Task: estimate the DFT-PBEsol result for spinel MgV2O4 [Fd-3m] (+1% biaxial strain in the (001) plane) (remark: not the ground state).
Answer: lowest zone-center optical phonon frequency (negative if imaginary) -80.58 cm⁻¹

Task: estimate the r2SCAN+U result for CoMnAlO₄ [P4₁22] (evaluated at temperature T = 600 K).
Answer: Λ_median of heat-carrying phonons 34 nm, median group velocity of heat-carrying phonons 4.4 km s⁻¹ and median τ of heat-carrying phonons 6.7 ps

Q: What does r2SCANh give for Sr₅Nb₄O₁₅ [P3̄c1]?
A: The ΔHf is -3.22 eV/atom.

Q: What does r2SCAN+U give for CaLaAgFeO6 [P1]?
A: The C44 is 68.3 GPa, the C55 is 53.1 GPa, the C66 is 36.7 GPa, the C14 is 5.2 GPa, the C15 is -0.3 GPa and the C16 is -23.2 GPa.

Q: What does r2SCAN+rVV10 shifted to the HSE06 gap give for Tl₄CeBi₃S₈ [R3̄m]?
A: The computed absorption threshold measured from the band-gap energy is 0.00 eV, the threshold energy for direct absorption of 10 per micrometer is 1.15 eV, the direct absorption coefficient at 589 nm is 0.87 per μm and the η_max of an ideal 0.5 μm thick solar cell (direct transitions only) is 27.7 %.

Task: estimate the r2SCAN+rVV10 result for a ScB₂(0001)/Hf(0001) junction.
Answer: ideal work of separation (W_sep) 8.32 J/m2, minimum interfacial distance 2.51 Å and work function difference (ScB₂ minus Hf) 1.01 eV

Task: estimate the r2SCAN+rVV10 result for Cs₂CuMnS₄ [Fddd].
Answer: mean net atomic charge of Cs from Bader analysis 0.83 e, mean net atomic charge of Cu from Bader analysis 0.56 e, mean net atomic charge of Mn from Bader analysis 1.17 e and mean net atomic charge of S from Bader analysis -0.85 e

Task: estimate the DFT-HSE06 result for MnGe₆Se₈ [R3̄].
Answer: computed smallest direct gap 0.10 eV

Q: What does DFT-r2SCAN give for the (100) surface of tetragonal WO3 [P4/ncc] (ending in half a plane of WO over O)?
A: The surface energy per unit area is 0.61 J/m2.

Q: What does r2SCAN+rVV10 shifted to the HSE06 gap give for C₄H₁₀N₂O₁₀Zn [C2/c]?
A: The threshold energy for direct absorption of 1 per micrometer is 5.70 eV, the computed absorption threshold measured from the band-gap energy is 0.24 eV, the threshold energy for direct absorption of 10 per micrometer is 6.17 eV, the direct absorption coefficient at 589 nm is 0.00 per μm and the η_max of an ideal 0.5 μm thick solar cell (direct transitions only) is 0.0 %.

Q: What does r2SCAN+U give for Ca4FeO5 [C2/m]?
A: The B/G ratio is 1.59, the speed of sound (longitudinal) is 7.74 km s⁻¹, the transverse sound velocity is 4.53 km s⁻¹, the average sound velocity is 5.02 km s⁻¹, the T_Debye is 635 K and the κL,min is 1.7 W/m·K.

Q: What does DD-RSH-CAM give for Fe on Ta's site in Cu3TaTe4 [P-43m]?
A: The ε(0/−) − Ev is 0.38 eV, the Ec − ε(0/−) is 1.47 eV, the ε(−/2−) − Ev is 0.97 eV and the Ec − ε(−/2−) is 0.89 eV.

Task: estimate the DFT-HSE06 result for Fe(Be) in SiS2-type beryllium iodide.
Answer: ε(+/0) − Ev 0.31 eV, Ec − ε(+/0) 4.47 eV, ε(0/−) − Ev 3.48 eV and Ec − ε(0/−) 1.30 eV

Q: What does SCAN+rVV10 give for TaNi2Ga [Fm-3m] (remark: doubtful: it includes the strain energy of another functional's geometry)?
A: The ΔHf is -0.40 eV/atom.

Task: estimate the DFT-r2SCAN result for Ba6Bi2O11 [P1].
Answer: mean atomic volume 18.6 Å^3/atom

Task: estimate the DFT-PBEsol result for Li₂Hf₅B₈ [P3̄m1].
Answer: K0 97 GPa

Q: What does HSE06 with spin–orbit coupling give for the AlGaN (68.75% Al)/AlGaN (93.75% Al) interface, coherently strained to (101̄0)-oriented Al₀.₅Ga₀.₅N (remark: this method failed a lab check: barrier for holes)?
A: The valence band offset of Al₀.₆₈₇₅Ga₀.₃₁₂₅N with respect to Al₀.₉₃₇₅Ga₀.₀₆₂₅N is 0.285 eV.

Task: estimate the DFT-r2SCAN result for YNiSi [I4₁md].
Answer: unscreened Drude ħω_p 4.14 eV, minimum Drude plasma frequency over polarization directions 4.02 eV, energy of the lowest plasmon mode 15.33 eV, LSPR quality factor −ε′/ε″ (λ = 633 nm) 0.56, solar absorptance of an opaque sample 40 % and light transmittance τv of a 10 nm layer 39 %

Task: estimate the DFT-r2SCAN result for Ac₂Ir₅B₄ [Fmmm].
Answer: reflectance dip wavelength 740 nm and reflectance at the dip minimum 48 %

Task: estimate the DFT-r2SCAN result for rock-salt erbium monosulfide.
Answer: colour parameter L* 92, redness (a*) -4, CIELAB b* 24 and C* value in CIELAB color space 24

Task: estimate the r2SCAN shifted to the HSE06 gap result for Pb2YSbO6 [C2/c].
Answer: long-wavelength index of refraction 2.22, electronic dielectric constant 4.92, RI at 589 nm 2.29, long-wavelength birefringence 0.006, 589 nm birefringence 0.005 and Abbe number 23

Task: estimate the r2SCAN+U+rVV10 result for KNaMnBr₄ [P2₁/m].
Answer: CB effective mass me* at 3° from the a* direction 0.41 m_e, electron effective mass me* along the b direction 0.42 m_e and electron effective mass me* at 3° from c 0.47 m_e

Task: estimate the an estimate of Ce³⁺'s light (r2SCAN+U ΔSCF and a learned potential's force constants) result for LaAlBr6 [P-1].
Answer: estimated Stokes shift for trivalent cerium 0.13 eV and estimated bandwidth of each component of the Ce³⁺ emission doublet at 300 K 137 meV

Task: estimate the r2SCAN and r2SCAN+rVV10 result for In2GeTe4 [I-4].
Answer: electronic dielectric constant 10.8, ionic contribution to the dielectric constant 9.71, refractive index n 3.29, refractive index anisotropy (Δn) 0.012, below-bandgap Fresnel reflectance 0.285 and electronic polarizability 46.3 Å³ per formula unit